DFT (r2SCAN) gives AgAuSn3 (C2/c) a formation energy per atom of 0.02 eV per atom.
DFT (r2SCAN) gives LaPaN2Te (I4mm) a one-dimensional r.m.s. amplitude of vibration of lanthanum atoms at 298 K of 0.071 Å, a one-dimensional r.m.s. amplitude of vibration of protactinium atoms at 298 K of 0.067 Å, a one-dimensional r.m.s. amplitude of vibration of nitrogen atoms at 298 K of 0.080 Å and a one-dimensional r.m.s. amplitude of vibration of tellurium atoms at 298 K of 0.100 Å.
hybrid DFT (HSE06) gives interstitial Ca in antiperovskite Ca3BiN (remark: further charges may be stable) a (2+/1+) level relative to the valence band maximum of 1.02 eV, a (2+/1+) level's depth below the conduction band minimum of 0.03 eV, a (1+/0) level relative to the valence band maximum of 1.05 eV and a (1+/0) level's depth below the conduction band minimum of 0.00 eV.
r²SCAN+rVV10 shifted to the HSE06 gap gives C17H19IrOS (No. 2) an E_onset (direct absorption, α = 1/μm) of 2.95 eV, a computed optical absorption onset relative to E_g of 0.01 eV, an E_onset (direct absorption, α = 10/μm) of 3.61 eV, a direct contribution to the absorption coefficient at 589 nm of 0.00 per μm and an ideal PCE at 0.5 μm absorber thickness (direct transitions only) of 3.2 %.
DFT (PBEsol) gives KNa2P (R3m) a cell volume per atom of 29.5 Å³/atom.
DFT (r2SCAN) predicts that YCu2O4(1 0 1) (No. 88) (top layer O, then O and 3 Cu, from the bulk band edges) has a surface electron affinity (EA) of 6.41 eV.
SCAN+rVV10 predicts that Mg2SnGeP4 (No. 82) has a formation energy per atom of -0.37 eV per atom.
DFT (r2SCAN) predicts that YB2C2(1 1 6) (No. 140) has a specific surface energy of 1.82 J/m^2.
hybrid DFT (HSE06) gives Y4SnSiS2 (I-4m2) a formation energy per atom of -1.53 eV per atom.
DFT (r2SCAN) gives a neutral Al vacancy in yttrium aluminum garnet (YAG) (Wyckoff 24d, x = 0.38, y = 0, z = 0.25, aluminum-rich growth) a ΔE_f without atomic relaxation of 13.23 eV and a change in total magnetic moment of 1 Bohr magnetons.
DFT (r2SCAN) gives Hf3O3N2 (No. 8) a hole effective mass along the b axis of 0.66 m₀, a hole effective mass at 26° from the c axis of 6.2 m₀ and a hole effective mass at 26° from the normal to the bc plane of 21 m₀.
DFT (r2SCAN) predicts that delta′-niobium nitride has a mean on-site interatomic force constant (IFC) for Nb of 382 N/m and a mean on-site interatomic force constant (IFC) for N of 238 N/m.